When GaAl3SbAs3 in R3m is calculated with SevenNet-l3i5 (machine-learned potential), the cell volume V (hexagonal axes) is 601.2 Å³, the number of formula units Z is 3 and the volume per atom is 25.05 Å³.

We ran r2SCAN+D3(BJ)+SOC on In$_3$Hg$_6$Nb$_2$Ta in Cmmm and found that its cell volume is 519.9 Å³, its number of formula units Z is 2 and its volume per atom is 21.66 Å³.

When Ni$_9$Nb$_4$Ti$_2$ in Cm is calculated with PET-OMat-S (machine-learned potential), the unit cell volume is 403.2 Å³, the number of atoms in the cell is 30 and the volume per atom is 13.44 Å³.

We ran MACE-MPA-0+D3(BJ) (machine-learned potential) on AlGa$_3$In$_2$Sb$_2$As$_4$ in Cm and found that its unit cell volume is 637.9 Å³ and its number of formula units Z is 2.

We ran DFT-PBEsol on Lu$_3$LaO$_6$ in Pmn2$_1$ and found that its unit cell volume (Z = 2) is 254.3 Å³ and its volume per atom is 12.72 Å³.

When VTaO$_4$ in Cmmm is calculated with PET-OMat-S (machine-learned potential), the unit cell volume is 138.5 Å³ and the number of formula units Z is 2.

When In$_3$P$_2$As in P3m1 is calculated with PBE+D3(BJ), the unit cell volume (Z = 1) is 160.4 Å³.

We ran PET-OMat-S (machine-learned potential) on ZnTl$_2$I$_4$ in P2$_1$ and found that its cell volume is 606.8 Å³, its number of formula units Z is 2 and its volume per atom is 43.34 Å³.

When hcp Al in P63/mmc is calculated with EAM (force field), the unit cell volume (2 atoms) is 34.03 Å³ and the volume per atom is 17.02 Å³.

We ran PET-OMAD-S (machine-learned potential) on Sr2Y2Au2Se3S3 in Pm and found that its unit cell volume is 291.1 Å³ and its number of formula units Z is 1.

When NiMo$_2$ in Fm$\bar{3}$m is calculated with MACE-MPA-0 (machine-learned potential), the volume of the conventional unit cell is 188.8 Å³ and the number of formula units Z is 4.

We ran r2SCAN+rVV10 on SrThSb in I4/mmm and found that its cell volume (12 atoms) is 381.5 Å³.